{"compound": "CaFe2Al3", "space_group": "P4/mmm", "method": "r²SCAN+SOC", "remark": "another spin order may be lower", "net moment per formula unit [μB]": 4.53}
{"compound": "Na2HfSb2", "space_group": "P-3m1", "method": "r²SCAN", "net moment per formula unit [μB]": 0.00}
{"compound": "La3O6V", "space_group": "Cmc2_1, No. 36", "method": "r²SCAN+U", "remark": "the magnetic order is undecided", "net moment per formula unit [μB]": 2.0}
{"compound": "AgCo2Cu2In", "space_group": "P-6m2, No. 187", "method": "r²SCAN", "remark": "another spin order may be lower", "net moment per formula unit [μB]": 3.28}
{"compound": "AuCuV6", "space_group": "Pm-3, No. 200", "method": "r²SCAN", "remark": "doubtful; another spin order may be lower", "net moment per formula unit [μB]": 2.79}
{"compound": "As4CdGa2Si", "space_group": "I-42m, No. 121", "method": "HSE06", "net moment per formula unit [μB]": 0.00}
{"compound": "AuCoO2", "space_group": "P6_3/mmc, No. 194", "method": "r²SCAN+U", "net moment per formula unit [μB]": 0.00}
{"compound": "F6MnV", "space_group": "R-3, No. 148", "method": "r²SCAN", "remark": "not the ground state", "net moment per formula unit [μB]": 3.96}
{"compound": "Co4Cr3Fe", "space_group": "I4/mmm, No. 139", "method": "r²SCAN", "remark": "doubtful", "net moment per formula unit [μB]": 0.00}
{"compound": "Zr7TiNb8O24N8", "space_group": "P1", "method": "HSE06", "net moment per formula unit [μB]": 0.00}
{"compound": "As2SeTe2", "space_group": "R3m, No. 160", "method": "r²SCAN+D4", "net moment per formula unit [μB]": 0.00}
{"compound": "CuNi3O6", "space_group": "R3, No. 146", "method": "r²SCAN", "net moment per formula unit [μB]": 1.0}
{"compound": "TiV2O4", "space_group": "Fd-3m", "method": "r²SCAN+U", "net moment per formula unit [μB]": 0.00}
{"compound": "niobium dioxychloride (NbO2Cl)", "space_group": "Pnma, No. 62", "method": "r²SCAN+rVV10", "net moment per formula unit [μB]": 0.00}
{"compound": "Ti2Be3Zn", "space_group": "P63/mmc", "method": "r²SCAN", "net moment per formula unit [μB]": 2.51}
{"compound": "Cs3OsS4", "space_group": "I4/mmm, No. 139", "method": "r²SCAN", "remark": "another spin order may be lower", "net moment per formula unit [μB]": 1.00}
{"compound": "OsTcV2", "space_group": "Fm-3m, No. 225", "method": "r²SCAN", "net moment per formula unit [μB]": 0.59}
{"compound": "Ag5Se8V2", "space_group": "P-42m, No. 111", "method": "PBEsol", "net moment per formula unit [μB]": 0.00}
{"compound": "Au2CCoMg", "space_group": "P4/mmm, No. 123", "method": "PBEsol", "remark": "another spin order may be lower", "net moment per formula unit [μB]": 0.87}
{"compound": "ZnPt(CN)2", "space_group": "Cmcm", "method": "PBEsol", "net moment per formula unit [μB]": 0.00}
{"compound": "Heusler InPd2Ti", "method": "PBE0", "net moment per formula unit [μB]": 1.26}
{"compound": "BiBrMgO2", "space_group": "P2_1/m, No. 11", "method": "vdW-DF3-opt2", "net moment per formula unit [μB]": 0.00}
{"compound": "O6Ra4Zr", "space_group": "R-3c, No. 167", "method": "r²SCAN", "net moment per formula unit [μB]": 0.00}
{"compound": "Hf2Se10VZr2", "space_group": "C2/m, No. 12", "method": "HSE06+D3(BJ)", "remark": "another spin order may be lower", "net moment per formula unit [μB]": 1.32}
{"compound": "AlB2-type manganese diboride", "method": "r²SCAN0", "remark": "in its own antiferromagnetic order", "net moment per formula unit [μB]": 0.00}
{"compound": "WMoN4", "space_group": "C2", "method": "r²SCAN", "net moment per formula unit [μB]": 0.00}
{"compound": "CeNiO3", "space_group": "R-3c, No. 167", "method": "r²SCAN", "remark": "another spin order may be lower", "net moment per formula unit [μB]": 2.0}
{"compound": "tetragonal iron(II) chromite", "method": "r²SCAN+U", "net moment per formula unit [μB]": 2.00}
{"compound": "Bi2CsO6V", "space_group": "Cc, No. 9", "method": "r²SCAN+rVV10", "net moment per formula unit [μB]": 0.00}
{"compound": "ZnGeN2", "space_group": "Pca21", "method": "r²SCAN", "net moment per formula unit [μB]": 0.00}
{"compound": "Co2NiPt2", "space_group": "R3m, No. 160", "method": "AM05", "remark": "another spin order may be lower", "net moment per formula unit [μB]": 5.14}
{"compound": "In2Ta3Cl9", "space_group": "C2/m", "method": "r²SCAN+rVV10", "net moment per formula unit [μB]": 0.00}